Calculated properties

[r²SCAN] Ag₂RuMg₈ (Immm, No. 71): Vzz(Ru) = -3.85 ×10²¹ V/m², Ru-site field-gradient asymmetry parameter = 0.91, Ru NQCC (absolute value) = 42.8 MHz, highest ν_NQR(Ru) = 11.5 MHz, Vzz(Ag) = 2.83 ×10²¹ V/m², Ag-site field-gradient asymmetry parameter = 0.52
[r²SCAN] Sn₂IrRhMg₄ (P6̄m2, No. 187): Vzz(Rh) = -2.11 ×10²¹ V/m², Rh-site field-gradient asymmetry parameter = 0.00
[r²SCAN] Au₃Cu₃Pd (R3̄, No. 148): Vzz(Pd) = 0.81 ×10²¹ V/m², Pd-site field-gradient asymmetry parameter = 0.00, Pd NQCC (absolute value) = 13.0 MHz, highest ν_NQR(Pd) = 3.89 MHz, Vzz(Cu) = 1.46 ×10²¹ V/m², Cu-site field-gradient asymmetry parameter = 0.68
[r²SCAN+U+rVV10] NaAgMnBr4 (Imma): Vzz(Na) = 0.24 ×10²¹ V/m², Na-site field-gradient asymmetry parameter = 0.37, Na NQCC (absolute value) = 0.609 MHz, highest ν_NQR(Na) = 0.311 MHz, Vzz(Ag) = 2.15 ×10²¹ V/m², Ag-site field-gradient asymmetry parameter = 0.34
[r²SCAN+rVV10] C₁₆H₁₅CdClN₂O₂S (P1̄, No. 2): Vzz(Cd) = -5.34 ×10²¹ V/m², Cd-site field-gradient asymmetry parameter = 0.94, Vzz(S) = 21.1 ×10²¹ V/m², S-site field-gradient asymmetry parameter = 0.24, S NQCC (absolute value) = 35.3 MHz, highest ν_NQR(S) = 17.8 MHz
[r²SCAN+rVV10] ScY₃Sb₂ (Immm, No. 71): Vzz(Sc) = 1.30 ×10²¹ V/m², Sc-site field-gradient asymmetry parameter = 0.76, Sc NQCC (absolute value) = 6.91 MHz, highest ν_NQR(Sc) = 1.39 MHz, Vzz(Sb) = -1.81 ×10²¹ V/m², Sb-site field-gradient asymmetry parameter = 0.31
[r²SCAN] Sr2Cu16Zn (R3m): Vzz(Zn) = 1.60 ×10²¹ V/m², Zn-site field-gradient asymmetry parameter = 0.00, Zn NQCC (absolute value) = 4.72 MHz, highest ν_NQR(Zn) = 1.42 MHz
[r²SCAN] SnHf₃B (Cmcm, No. 63): Vzz(Sn) = 15.6 ×10²¹ V/m², Sn-site field-gradient asymmetry parameter = 0.63, Vzz(B) = 0.31 ×10²¹ V/m², B-site field-gradient asymmetry parameter = 0.21, B NQCC (absolute value) = 0.300 MHz, highest ν_NQR(B) = 0.151 MHz
[r²SCAN+rVV10] LaPbLiSe₃ (P2₁/m, No. 11): Vzz(La) = 5.27 ×10²¹ V/m², La-site field-gradient asymmetry parameter = 0.87, La NQCC (absolute value) = 26.2 MHz, highest ν_NQR(La) = 5.16 MHz
[r²SCAN+rVV10] Pu₃PbRb₃S₈ (R3̄m, No. 166): Vzz(Rb) = -4.85 ×10²¹ V/m², Rb-site field-gradient asymmetry parameter = 0.88, Rb NQCC (absolute value) = 15.7 MHz, highest ν_NQR(Rb) = 8.78 MHz, Vzz(Pb) = 1.56 ×10²¹ V/m², Pb-site field-gradient asymmetry parameter = 0.27
[r²SCAN+rVV10] MnEr₆Te₂ (P6̄2m, No. 189): Vzz(Mn) = 2.38 ×10²¹ V/m², Mn-site field-gradient asymmetry parameter = 0.00, Mn NQCC (absolute value) = 19.0 MHz, highest ν_NQR(Mn) = 5.69 MHz, Vzz(Te) = -4.54 ×10²¹ V/m², Te-site field-gradient asymmetry parameter = 0.00
[r²SCAN+rVV10] AlCuCaBa (R3m, No. 160): Vzz(Ba) = -8.51 ×10²¹ V/m², Ba-site field-gradient asymmetry parameter = 0.00, Ba NQCC (absolute value) = 48.5 MHz, highest ν_NQR(Ba) = 24.3 MHz, Vzz(Cu) = 3.82 ×10²¹ V/m²
[r²SCAN] ZnK₂CsH₅ (I4/mcm, No. 140): Vzz(Cs) = -5.48 ×10²¹ V/m², Cs-site field-gradient asymmetry parameter = 0.00, Cs NQCC (absolute value) = 0.455 MHz, highest ν_NQR(Cs) = 0.097 MHz, Vzz(K) = -1.46 ×10²¹ V/m², K-site field-gradient asymmetry parameter = 0.22
[r²SCAN+U] Ba3SrY8Cu4O20 (Pm): Vzz(Sr) = 6.63 ×10²¹ V/m², Sr-site field-gradient asymmetry parameter = 0.61, Sr NQCC (absolute value) = 48.9 MHz, highest ν_NQR(Sr) = 7.90 MHz
[r²SCAN] In₂ZnMg₃ (P4/mmm, No. 123): Vzz(In) = -2.63 ×10²¹ V/m², In-site field-gradient asymmetry parameter = 0.00, In NQCC (absolute value) = 49.1 MHz, highest ν_NQR(In) = 8.18 MHz
[r²SCAN] Ir₃Ti₂Mg₂ (R3̄m, No. 166): Vzz(Mg) = -1.36 ×10²¹ V/m², Mg-site field-gradient asymmetry parameter = 0.00, Mg NQCC (absolute value) = 6.54 MHz, highest ν_NQR(Mg) = 1.96 MHz, Vzz(Ti) = 4.13 ×10²¹ V/m², Ti-site field-gradient asymmetry parameter = 0.00
[r²SCAN] Sn₄SrBa (F4̄3m, No. 216): Vzz(Ba) = 0.00 ×10²¹ V/m², Vzz(Sr) = 0.00 ×10²¹ V/m², Vzz(Sn) = 10.3 ×10²¹ V/m², Sn-site field-gradient asymmetry parameter = 0.00
[r²SCAN] SnRu₂Y₂ (Immm, No. 71): Vzz(Y) = -6.11 ×10²¹ V/m², Y-site field-gradient asymmetry parameter = 0.38, Vzz(Ru) = 1.35 ×10²¹ V/m², Ru-site field-gradient asymmetry parameter = 0.63, Ru NQCC (absolute value) = 15.0 MHz, highest ν_NQR(Ru) = 4.23 MHz
[r²SCAN] AgMg₅Y (Cmcm, No. 63): Vzz(Y) = 4.42 ×10²¹ V/m², Y-site field-gradient asymmetry parameter = 0.14, Vzz(Ag) = -4.68 ×10²¹ V/m², Ag-site field-gradient asymmetry parameter = 0.36
[r²SCAN] LuAgS2 (I41/amd): Vzz(Ag) = 9.69 ×10²¹ V/m², Ag-site field-gradient asymmetry parameter = 0.00, Vzz(Lu) = -7.24 ×10²¹ V/m², Lu-site field-gradient asymmetry parameter = 0.00, Lu NQCC (absolute value) = 611 MHz, highest ν_NQR(Lu) = 131 MHz
[r²SCAN] Ir₆WTi (P6̄m2, No. 187): Vzz(Ti) = -1.45 ×10²¹ V/m², Ti-site field-gradient asymmetry parameter = 0.00, Ti NQCC (absolute value) = 8.63 MHz, highest ν_NQR(Ti) = 1.85 MHz, Vzz(W) = -6.67 ×10²¹ V/m², W-site field-gradient asymmetry parameter = 0.00
[r²SCAN+rVV10] ZrCuKTeSe₂ (Cmcm, No. 63): Vzz(Te) = -1.24 ×10²¹ V/m², Te-site field-gradient asymmetry parameter = 0.88, Vzz(Se) = 7.71 ×10²¹ V/m², Se-site field-gradient asymmetry parameter = 0.53
[r²SCAN] VNbAs₂ (Pnma, No. 62): Vzz(Nb) = -2.48 ×10²¹ V/m², Nb-site field-gradient asymmetry parameter = 0.39, Nb NQCC (absolute value) = 19.2 MHz, highest ν_NQR(Nb) = 3.16 MHz, Vzz(V) = -2.33 ×10²¹ V/m², V-site field-gradient asymmetry parameter = 0.14